compound	space group	theory	result	experiment
Pt2Bi3Te	P-3m1	r2SCAN+D4	shear modulus 21 GPa; Young's modulus 55 GPa	-
rhombohedral ZrTi2Mo2N5	R-3m	r2SCAN	shear modulus 149 GPa; Young's modulus 385 GPa	-
hexagonal MnPdAs	P-62m	r2SCAN	shear modulus 19 GPa; Young's modulus 54 GPa	-
cubic K3Ag4Te4	I-43m	r2SCAN+rVV10	shear modulus 9 GPa; Young's modulus 25 GPa	-
orthorhombic vanadium(III) oxybromide (VOBr)	Pmmn	r2SCAN+U+rVV10	shear modulus 28.0 GPa; Young's modulus 69.4 GPa; Poisson ratio 0.24; density 4.51 g/cm³; hydrostatic bulk modulus 32.9 GPa; universal anisotropy index 3.9	density 4.53 g/cm³ (X-ray density)
Bi12O16(PO4)	I23	r2SCAN	shear modulus 29.3 GPa; Young's modulus 75.1 GPa; Poisson ratio 0.28; density 8.89 g/cm³; hydrostatic bulk modulus 57.0 GPa; universal anisotropy index 0.20	-
trigonal Y7TiIr16O48	P31m	r2SCAN	shear modulus 58 GPa; Young's modulus 157 GPa	-
AsF5	P63/mmc	r2SCAN+rVV10	shear modulus 5.9 GPa; Young's modulus 15.8 GPa; Poisson ratio 0.34; density 3.43 g/cm³; hydrostatic bulk modulus 16.0 GPa; universal anisotropy index 5.4	-
ScZrZnIn	Pmmm	r2SCAN	shear modulus 49.7 GPa; Young's modulus 125 GPa; Poisson ratio 0.26; density 6.45 g/cm³; hydrostatic bulk modulus 87.5 GPa; universal anisotropy index 1.1	-
triclinic Pr2Mo4O15	P-1	r2SCAN	shear modulus 20.5 GPa; Young's modulus 54.6 GPa; Poisson ratio 0.33; density 4.59 g/cm³; hydrostatic bulk modulus 50.5 GPa; universal anisotropy index 1.8	-
orthorhombic TaRh2	Cmmm	r2SCAN	shear modulus 111 GPa; Young's modulus 294 GPa; Poisson ratio 0.32; density 14.4 g/cm³; hydrostatic bulk modulus 272 GPa; universal anisotropy index 0.76	-
tetragonal Hf3TiZn2	P4mm	r2SCAN	shear modulus 63.8 GPa; Young's modulus 162 GPa; Poisson ratio 0.27; density 10.6 g/cm³; hydrostatic bulk modulus 118 GPa; universal anisotropy index 1.6	-
cubic HfFe11Co4Be32	F-43m	r2SCAN	shear modulus 145 GPa; Young's modulus 329 GPa	-
ScAl20N19	P3m1	r2SCAN	shear modulus 111 GPa; Young's modulus 279 GPa	-
monoclinic Rb2Cd3SnAs4	Cm	r2SCAN+rVV10	shear modulus 20.3 GPa; Young's modulus 51 GPa	-
trigonal Ti3MoIr2	P-3m1	r2SCAN	shear modulus 119 GPa; Young's modulus 305 GPa	-